First-principles data

Q: What does PBEsol+DMFT give for CoPdNi4 (P3m1) (+1.2% uniaxial strain along [11-20])?
A: The Sommerfeld constant is 115.50 mJ/(mol K²).

Task: estimate the PBEsol+DMFT result for Hf2Zr4TiVN4 (Imm2).
Answer: Sommerfeld constant 14.93 mJ/(mol K²)

Q: What does PBEsol+DMFT give for W3Ru (Pm-3m)?
A: The Sommerfeld constant is 9.280 mJ/(mol K²).

Task: estimate the PBEsol+DMFT result for Hf2Mo (Cmcm).
Answer: Sommerfeld constant 8.385 mJ/(mol K²)

Task: estimate the PBEsol+DMFT result for TiCo5Pt4 (P4/mmm).
Answer: Sommerfeld constant 288.1 mJ/(mol K²)

Task: estimate the PBEsol+DMFT result for LaCo12 (I4/mmm).
Answer: Sommerfeld constant 286.4 mJ/(mol K²)

Q: What does PBEsol+DMFT give for Ni2AuSn2Sb2 (R-3m)?
A: The Sommerfeld constant is 9.359 mJ/(mol K²).

Task: estimate the PBEsol+DMFT result for Fe6SnPb5 (Imm2).
Answer: Sommerfeld constant 516.6 mJ/(mol K²)

Task: estimate the PBEsol+DMFT result for corundum vanadium sesquioxide (V2O3) (R-3c) (-1% biaxial strain in the (11-20) plane).
Answer: Sommerfeld constant 39.095 mJ/(mol K²)

Task: estimate the PBEsol+DMFT result for ZrTiIr6 (Fm-3m).
Answer: Sommerfeld constant 12.784 mJ/(mol K²)

Task: estimate the PBEsol+DMFT result for MoPt2Ni (P4/mmm).
Answer: Sommerfeld constant 22.748 mJ/(mol K²)

Task: estimate the PBEsol+DMFT result for Sc2Rh3In2 (R-3m).
Answer: Sommerfeld constant 7.812 mJ/(mol K²)

Task: estimate the PBEsol+DMFT result for a sheet of HfTi2VSe8 (P2/m) (2 layers).
Answer: Sommerfeld constant 55.09 mJ/(mol K²)

Task: estimate the PBEsol+DMFT result for W2Mo2CrN5 (P3m1) (P3m1 order with 14% unlike pairs).
Answer: Sommerfeld constant 32.70 mJ/(mol K²)

Task: estimate the PBEsol+DMFT result for LaCoSn6 (P4/mmm) (at 1.5 GPa).
Answer: Sommerfeld constant 19.056 mJ/(mol K²)

Q: What does PBEsol+DMFT give for NiAl5 (C2/m)?
A: The Sommerfeld constant is 5.952 mJ/(mol K²).

Q: What does PBEsol+DMFT give for TaVGa (Imma)?
A: The Sommerfeld constant is 6.474 mJ/(mol K²).

Task: estimate the PBEsol+DMFT result for V2Fe5Pt (C222).
Answer: Sommerfeld constant 56.136 mJ/(mol K²)

Q: What does PBEsol+DMFT give for the (110) ScCoPtGa surface (F-43m) (6.5 Å film)?
A: The Sommerfeld constant is 13.728 mJ/(mol K²).

Task: estimate the PBEsol+DMFT result for Ni8Al (I4/mmm).
Answer: Sommerfeld constant 81.432 mJ/(mol K²)

Q: What does PBEsol+DMFT give for W2Pt4Ni3 (C2/m)?
A: The Sommerfeld constant is 11.268 mJ/(mol K²).

Q: What does PBEsol+DMFT give for FePdS2 (P-6m2) (-3% uniaxial strain along [0001], other dimensions held)?
A: The Sommerfeld constant is 10.244 mJ/(mol K²).

Q: What does PBEsol+DMFT give for Ni3AgSn2Sb (Cm) (+3% biaxial strain in the (100) plane)?
A: The Sommerfeld constant is 8.659 mJ/(mol K²).

Q: What does PBEsol+DMFT give for CoNi7B4 (Amm2) (+1% uniaxial strain along [001])?
A: The Sommerfeld constant is 28.06 mJ/(mol K²).

Q: What does PBEsol+DMFT give for Ti2PtSi2 (Immm)?
A: The Sommerfeld constant is 9.845 mJ/(mol K²).

Task: estimate the PBEsol+DMFT result for CoPd2Zn (P4mm) (+1.5% biaxial strain in the (001) plane).
Answer: Sommerfeld constant 35.188 mJ/(mol K²)

Q: What does PBEsol+DMFT give for Ir2Co3NiAl2 (Pmmm)?
A: The Sommerfeld constant is 49.648 mJ/(mol K²).

Q: What does PBEsol+DMFT give for RuGeO4 (Cmmm) (on the lattice of RuWO4)?
A: The Sommerfeld constant is 67.44 mJ/(mol K²).

Q: What does PBEsol+DMFT give for WVS4 (Cm)?
A: The Sommerfeld constant is 7.440 mJ/(mol K²).

Q: What does PBEsol+DMFT give for TiCo4Al3 (I4/mmm)?
A: The Sommerfeld constant is 26.344 mJ/(mol K²).

Task: estimate the PBEsol+DMFT result for Nb2VS3 (R32).
Answer: Sommerfeld constant 17.586 mJ/(mol K²)

Task: estimate the PBEsol+DMFT result for Cu2VTeS3 (Cm) (-0.75% biaxial strain in the (001) plane).
Answer: Sommerfeld constant 11.844 mJ/(mol K²)